{"formula": "Pd-Zn-In compound Pd2Zn2In", "sg": "#127", "xc": "r2SCAN meta-GGA", "field gradient Vzz (Pd) [×10²¹ V/m²]": 4.34, "field gradient's asymmetry (Pd)": 0.45, "quadrupole coupling size (Pd) [MHz]": 69.3, "highest NQR line (Pd) [MHz]": 20.1, "field gradient Vzz (Zn) [×10²¹ V/m²]": 3.09, "field gradient's asymmetry (Zn)": 0.94}
{"formula": "Mo-Ni-Pt compound MoNi2Pt5", "sg": "#55", "xc": "r2SCAN meta-GGA", "field gradient Vzz (Mo) [×10²¹ V/m²]": 3.73, "field gradient's asymmetry (Mo)": 0.56, "quadrupole coupling size (Mo) [MHz]": 1.98, "highest NQR line (Mo) [MHz]": 0.565, "field gradient Vzz (Ni) [×10²¹ V/m²]": 1.72, "field gradient's asymmetry (Ni)": 0.82}
{"formula": "Na2FrBS3", "sg": "#59", "xc": "r²SCAN+rVV10", "field gradient Vzz (Fr) [×10²¹ V/m²]": -23.3, "field gradient's asymmetry (Fr)": 0.31, "field gradient Vzz (Na) [×10²¹ V/m²]": 0.67, "field gradient's asymmetry (Na)": 0.04, "quadrupole coupling size (Na) [MHz]": 1.69, "highest NQR line (Na) [MHz]": 0.847}
{"formula": "glaserite tripotassium sodium disulfate", "xc": "r2SCAN meta-GGA", "field gradient Vzz (Na) [×10²¹ V/m²]": -0.039, "field gradient's asymmetry (Na)": 0.00, "quadrupole coupling size (Na) [MHz]": 0.099, "highest NQR line (Na) [MHz]": 0.049, "field gradient Vzz (S) [×10²¹ V/m²]": -1.52, "field gradient's asymmetry (S)": 0.00}
{"formula": "Ca-La-Pd compound CaLaPd4", "sg": "#216", "xc": "r2SCAN meta-GGA", "field gradient Vzz (Ca) [×10²¹ V/m²]": 0.00, "field gradient Vzz (La) [×10²¹ V/m²]": 0.00, "field gradient Vzz (Pd) [×10²¹ V/m²]": -11.4, "field gradient's asymmetry (Pd)": 0.00, "quadrupole coupling size (Pd) [MHz]": 182, "highest NQR line (Pd) [MHz]": 54.5}
{"formula": "MgMnSe2 (magnesium manganese selenide)", "sg": "#166", "xc": "r2SCAN meta-GGA", "field gradient Vzz (Mg) [×10²¹ V/m²]": 0.011, "field gradient's asymmetry (Mg)": 0.32, "quadrupole coupling size (Mg) [MHz]": 0.054, "highest NQR line (Mg) [MHz]": 0.016, "field gradient Vzz (Mn) [×10²¹ V/m²]": 0.04, "field gradient's asymmetry (Mn)": 0.27}
{"formula": "Ba8PdN2 (barium palladium nitride)", "sg": "#12", "xc": "r²SCAN+rVV10", "field gradient Vzz (N) [×10²¹ V/m²]": -0.69, "field gradient's asymmetry (N)": 0.75, "quadrupole coupling size (N) [MHz]": 0.340, "highest NQR line (N) [MHz]": 0.319}
{"formula": "CaBi2F8 (calcium bismuth fluoride)", "sg": "#12", "xc": "r2SCAN meta-GGA", "field gradient Vzz (Ca) [×10²¹ V/m²]": 4.17, "field gradient's asymmetry (Ca)": 0.19, "quadrupole coupling size (Ca) [MHz]": 4.11, "highest NQR line (Ca) [MHz]": 0.878, "field gradient Vzz (Bi) [×10²¹ V/m²]": 15.5, "field gradient's asymmetry (Bi)": 0.66}
{"formula": "LiDyTe2 (lithium dysprosium telluride)", "sg": "#164", "xc": "r²SCAN+rVV10", "field gradient Vzz (Li) [×10²¹ V/m²]": 0.00, "field gradient Vzz (Te) [×10²¹ V/m²]": 1.52, "field gradient's asymmetry (Te)": 0.00}
{"formula": "BaSi6 (barium silicide)", "sg": "#229", "xc": "r2SCAN meta-GGA", "field gradient Vzz (Ba) [×10²¹ V/m²]": 0.00, "field gradient Vzz (Si) [×10²¹ V/m²]": -0.94, "field gradient's asymmetry (Si)": 0.00}
{"formula": "La-Co-Zn compound La2Co2Zn", "sg": "#15", "xc": "r2SCAN meta-GGA", "field gradient Vzz (La) [×10²¹ V/m²]": 11.5, "field gradient's asymmetry (La)": 0.95, "quadrupole coupling size (La) [MHz]": 57.3, "highest NQR line (La) [MHz]": 11.1, "field gradient Vzz (Co) [×10²¹ V/m²]": -1.89, "field gradient's asymmetry (Co)": 0.92}
{"formula": "Ti-Nb-Ru compound Ti3NbRu4", "sg": "#47", "xc": "r2SCAN meta-GGA", "field gradient Vzz (Nb) [×10²¹ V/m²]": -1.20, "field gradient's asymmetry (Nb)": 0.44, "quadrupole coupling size (Nb) [MHz]": 9.32, "highest NQR line (Nb) [MHz]": 1.53}
{"formula": "MgPd4Pt2", "sg": "C2/m", "xc": "r2SCAN meta-GGA", "field gradient Vzz (Mg) [×10²¹ V/m²]": -0.25, "field gradient's asymmetry (Mg)": 0.42, "quadrupole coupling size (Mg) [MHz]": 1.20, "highest NQR line (Mg) [MHz]": 0.349}
{"formula": "K2TlCuCl4 (potassium thallium copper chloride)", "sg": "#63", "xc": "r²SCAN+rVV10", "field gradient Vzz (K) [×10²¹ V/m²]": 1.15, "field gradient's asymmetry (K)": 0.86, "quadrupole coupling size (K) [MHz]": 1.67, "highest NQR line (K) [MHz]": 0.934, "field gradient Vzz (Tl) [×10²¹ V/m²]": 2.47, "field gradient's asymmetry (Tl)": 0.37}
{"formula": "Sc2ZrFe", "sg": "Cmcm", "xc": "r2SCAN meta-GGA", "field gradient Vzz (Sc) [×10²¹ V/m²]": -0.92, "field gradient's asymmetry (Sc)": 0.91, "quadrupole coupling size (Sc) [MHz]": 4.87, "highest NQR line (Sc) [MHz]": 0.952, "field gradient Vzz (Zr) [×10²¹ V/m²]": -5.08, "field gradient's asymmetry (Zr)": 0.80}
{"formula": "RhIrTe4 (rhodium iridium telluride)", "sg": "#10", "xc": "r²SCAN+rVV10", "field gradient Vzz (Rh) [×10²¹ V/m²]": 1.84, "field gradient's asymmetry (Rh)": 0.21}
{"formula": "Sr3YPd8", "sg": "R3m", "xc": "r2SCAN meta-GGA", "field gradient Vzz (Y) [×10²¹ V/m²]": -0.19, "field gradient's asymmetry (Y)": 0.00}
{"formula": "Ca-Au-Zn compound CaAu6Zn", "sg": "#123", "xc": "r2SCAN meta-GGA", "field gradient Vzz (Ca) [×10²¹ V/m²]": 2.93, "field gradient's asymmetry (Ca)": 0.00, "quadrupole coupling size (Ca) [MHz]": 2.89, "highest NQR line (Ca) [MHz]": 0.619, "field gradient Vzz (Zn) [×10²¹ V/m²]": -3.73, "field gradient's asymmetry (Zn)": 0.00}
{"formula": "Rb3YSc2Se6 (rubidium yttrium scandium selenide)", "sg": "#12", "xc": "r²SCAN+rVV10", "field gradient Vzz (Y) [×10²¹ V/m²]": 1.77, "field gradient's asymmetry (Y)": 0.13, "field gradient Vzz (Sc) [×10²¹ V/m²]": 0.25, "field gradient's asymmetry (Sc)": 0.19, "quadrupole coupling size (Sc) [MHz]": 1.35, "highest NQR line (Sc) [MHz]": 0.287}
{"formula": "RbFeS2O8", "sg": "#12", "xc": "r²SCAN+U", "field gradient Vzz (Rb) [×10²¹ V/m²]": -3.40, "field gradient's asymmetry (Rb)": 0.44, "quadrupole coupling size (Rb) [MHz]": 11.0, "highest NQR line (Rb) [MHz]": 5.67, "field gradient Vzz (Fe) [×10²¹ V/m²]": 1.66, "field gradient's asymmetry (Fe)": 0.32}
{"formula": "Ba-Au-Zn compound BaAuZn", "sg": "#12", "xc": "r2SCAN meta-GGA", "field gradient Vzz (Ba) [×10²¹ V/m²]": 3.53, "field gradient's asymmetry (Ba)": 0.40, "quadrupole coupling size (Ba) [MHz]": 20.1, "highest NQR line (Ba) [MHz]": 10.3, "field gradient Vzz (Zn) [×10²¹ V/m²]": 3.86, "field gradient's asymmetry (Zn)": 0.06}
{"formula": "FrFeTe2 (francium iron telluride)", "sg": "#71", "xc": "r²SCAN+rVV10", "field gradient Vzz (Fr) [×10²¹ V/m²]": 13.9, "field gradient's asymmetry (Fr)": 0.16, "field gradient Vzz (Fe) [×10²¹ V/m²]": -0.88, "field gradient's asymmetry (Fe)": 0.10}
{"formula": "Pr-Mg-Rh compound PrMgRh", "sg": "#62", "xc": "r2SCAN meta-GGA", "field gradient Vzz (Mg) [×10²¹ V/m²]": -0.44, "field gradient's asymmetry (Mg)": 0.48, "quadrupole coupling size (Mg) [MHz]": 2.10, "highest NQR line (Mg) [MHz]": 0.605, "field gradient Vzz (Rh) [×10²¹ V/m²]": -6.81, "field gradient's asymmetry (Rh)": 0.42}
{"formula": "HgAg2SCl2", "sg": "#36", "xc": "r²SCAN+rVV10", "field gradient Vzz (Cl) [×10²¹ V/m²]": 2.82, "field gradient's asymmetry (Cl)": 0.78, "quadrupole coupling size (Cl) [MHz]": 5.58, "highest NQR line (Cl) [MHz]": 3.06}